Calculated properties

According to PET-OMAD-S (machine-learned potential), In2BSb3 (I-4m2) has a volume of the conventional unit cell (Z = 2) of 338.4 Å³.
According to vdW-DF3-opt2, Sc2Se3 (scandium sesquiselenide) (Pnma, No. 62) has a unit cell volume (Z = 4) of 421.1 Å³.